* paraguanajuatite (dibismuth triselenide), (0001)-oriented surface: DD-RSH-CAM, as a correction to r2SCAN+rVV10 depth of the valence band maximum below the vacuum level from DD-RSH-CAM 5.86 eV, surface DD-RSH-CAM electron affinity 5.06 eV